1. NdSc3O8 (Cm, No. 8): SevenNet-0 (machine-learned potential) cell volume V 285.7 Å³, number of formula units Z 2
2. Sn2PtSe6 (C2/m): rev-vdW-DF2 unit cell volume 437.8 Å³, number of formula units Z 2
3. CsRb2TcO4 (I-4, No. 82): PBEsol+U unit cell volume 349.4 Å³, number of formula units Z 2
4. V5O4(BO3)2 (P2_12_12, No. 18): r2SCAN+U unit-cell volume 346.1 Å³, number of formula units Z 2